Calculated properties

crystal & space group & method & result \\
\hline
monoclinic Ag$_{5}$YSr$_{2}$S$_{6}$ & C2/m & r2SCAN meta-GGA & phonon free energy F$_{ph}$(50 K) 26 meV per atom; phonon free energy F$_{ph}$(100 K) 20 meV per atom; phonon free energy F$_{ph}$(200 K) -5 meV per atom; phonon free energy F$_{ph}$(298 K) -40 meV per atom; phonon free energy F$_{ph}$(600 K) -193 meV per atom; phonon free energy F$_{ph}$(1000 K) -455 meV per atom \\
rhombohedral RuPdF$_{6}$ & R$\bar{3}$ & r2SCAN meta-GGA & phonon free energy F$_{ph}$(50 K) 53 meV per atom; phonon free energy F$_{ph}$(100 K) 51 meV per atom; phonon free energy F$_{ph}$(200 K) 38 meV per atom; phonon free energy F$_{ph}$(298 K) 17 meV per atom; phonon free energy F$_{ph}$(600 K) -86 meV per atom; phonon free energy F$_{ph}$(1000 K) -280 meV per atom \\
BaO5PdTb2 & P4/mbm & r2SCAN meta-GGA & phonon free energy F$_{ph}$(50 K) 52 meV per atom; phonon free energy F$_{ph}$(100 K) 49 meV per atom; phonon free energy F$_{ph}$(200 K) 36 meV per atom; phonon free energy F$_{ph}$(298 K) 14 meV per atom; phonon free energy F$_{ph}$(600 K) -93 meV per atom; phonon free energy F$_{ph}$(1000 K) -292 meV per atom \\
trigonal Sn$_{2}$MnBa$_{3}$O$_{9}$ & P$\bar{3}$m1 & r2SCAN+U & phonon free energy F$_{ph}$(50 K) 55 meV per atom; phonon free energy F$_{ph}$(100 K) 53 meV per atom; phonon free energy F$_{ph}$(200 K) 43 meV per atom; phonon free energy F$_{ph}$(298 K) 24 meV per atom; phonon free energy F$_{ph}$(600 K) -74 meV per atom; phonon free energy F$_{ph}$(1000 K) -259 meV per atom \\
rhombohedral ordered Mg$_{0.5}$Hg$_{0.5}$Te & R3m & r2SCAN+rVV10 & phonon free energy F$_{ph}$(50 K) 20 meV per atom; phonon free energy F$_{ph}$(100 K) 11 meV per atom; phonon free energy F$_{ph}$(200 K) -20 meV per atom; phonon free energy F$_{ph}$(298 K) -62 meV per atom; phonon free energy F$_{ph}$(600 K) -236 meV per atom; phonon free energy F$_{ph}$(1000 K) -526 meV per atom \\
orthorhombic Pb$_{2}$Cu$_{3}$O$_{14}$N$_{2}$Se$_{2}$ & Cmc2$_{1}$ & r2SCAN+rVV10 & phonon free energy F$_{ph}$(50 K) 76 meV per atom; phonon free energy F$_{ph}$(100 K) 73 meV per atom; phonon free energy F$_{ph}$(200 K) 59 meV per atom; phonon free energy F$_{ph}$(298 K) 39 meV per atom; phonon free energy F$_{ph}$(600 K) -59 meV per atom; phonon free energy F$_{ph}$(1000 K) -241 meV per atom \\
orthorhombic SnAg$_{2}$SrS$_{4}$ & I222 & r2SCAN meta-GGA & phonon free energy F$_{ph}$(50 K) 28 meV per atom; phonon free energy F$_{ph}$(100 K) 21 meV per atom; phonon free energy F$_{ph}$(200 K) -3 meV per atom; phonon free energy F$_{ph}$(298 K) -39 meV per atom; phonon free energy F$_{ph}$(600 K) -191 meV per atom; phonon free energy F$_{ph}$(1000 K) -451 meV per atom \\
cubic Ga$_{12}$PtY$_{4}$ & Im$\bar{3}$m & r2SCAN meta-GGA & phonon free energy F$_{ph}$(50 K) 26 meV per atom; phonon free energy F$_{ph}$(100 K) 21 meV per atom; phonon free energy F$_{ph}$(200 K) 0.0 meV per atom; phonon free energy F$_{ph}$(298 K) -33 meV per atom; phonon free energy F$_{ph}$(600 K) -178 meV per atom; phonon free energy F$_{ph}$(1000 K) -429 meV per atom \\
trigonal GaInSiF$_{6}$ & P3m1 & r2SCAN meta-GGA & phonon free energy F$_{ph}$(50 K) 51 meV per atom; phonon free energy F$_{ph}$(100 K) 46 meV per atom; phonon free energy F$_{ph}$(200 K) 25 meV per atom; phonon free energy F$_{ph}$(600 K) -131 meV per atom; phonon free energy F$_{ph}$(1000 K) -356 meV per atom \\
tetragonal In$_{2}$CdGeN$_{4}$ & I$\bar{4}$2m & r2SCAN meta-GGA & phonon free energy F$_{ph}$(50 K) 66 meV per atom; phonon free energy F$_{ph}$(100 K) 64 meV per atom; phonon free energy F$_{ph}$(200 K) 53 meV per atom; phonon free energy F$_{ph}$(298 K) 35 meV per atom; phonon free energy F$_{ph}$(600 K) -57 meV per atom; phonon free energy F$_{ph}$(1000 K) -235 meV per atom \\
rhombohedral CuCrSe$_{2}$ (copper chromium diselenide) & R3m & r2SCAN meta-GGA & phonon free energy F$_{ph}$(50 K) 30 meV per atom; phonon free energy F$_{ph}$(100 K) 25 meV per atom; phonon free energy F$_{ph}$(200 K) 6 meV per atom; phonon free energy F$_{ph}$(298 K) -25 meV per atom; phonon free energy F$_{ph}$(600 K) -163 meV per atom; phonon free energy F$_{ph}$(1000 K) -404 meV per atom \\
MgCdTe2 & I-42d & r2SCAN+rVV10 & phonon free energy F$_{ph}$(50 K) 23 meV per atom; phonon free energy F$_{ph}$(100 K) 15 meV per atom; phonon free energy F$_{ph}$(200 K) -12 meV per atom; phonon free energy F$_{ph}$(298 K) -51 meV per atom; phonon free energy F$_{ph}$(600 K) -214 meV per atom; phonon free energy F$_{ph}$(1000 K) -490 meV per atom \\
monoclinic CaNb$_{2}$O$_{11}$P$_{2}$ & C2/c & r2SCAN meta-GGA & phonon free energy F$_{ph}$(50 K) 85 meV per atom; phonon free energy F$_{ph}$(100 K) 84 meV per atom; phonon free energy F$_{ph}$(200 K) 76 meV per atom; phonon free energy F$_{ph}$(298 K) 62 meV per atom; phonon free energy F$_{ph}$(600 K) -14 meV per atom; phonon free energy F$_{ph}$(1000 K) -168 meV per atom \\
Fe6GaGe & P4/mmm & r2SCAN meta-GGA & phonon free energy F$_{ph}$(50 K) 38 meV per atom; phonon free energy F$_{ph}$(100 K) 36 meV per atom; phonon free energy F$_{ph}$(200 K) 22 meV per atom; phonon free energy F$_{ph}$(298 K) -2 meV per atom; phonon free energy F$_{ph}$(600 K) -117 meV per atom; phonon free energy F$_{ph}$(1000 K) -329 meV per atom \\
cryolite-type sodium yttrium chloride & - & r2SCAN+rVV10 & phonon free energy F$_{ph}$(50 K) 26 meV per atom; phonon free energy F$_{ph}$(100 K) 21 meV per atom; phonon free energy F$_{ph}$(200 K) -2 meV per atom; phonon free energy F$_{ph}$(298 K) -36 meV per atom; phonon free energy F$_{ph}$(600 K) -184 meV per atom; phonon free energy F$_{ph}$(1000 K) -440 meV per atom \\
SrCaMgSbAs & Cmc21 & r2SCAN+rVV10 & phonon free energy F$_{ph}$(50 K) 27 meV per atom; phonon free energy F$_{ph}$(100 K) 22 meV per atom; phonon free energy F$_{ph}$(200 K) 0.0 meV per atom; phonon free energy F$_{ph}$(298 K) -32 meV per atom; phonon free energy F$_{ph}$(600 K) -177 meV per atom; phonon free energy F$_{ph}$(1000 K) -428 meV per atom \\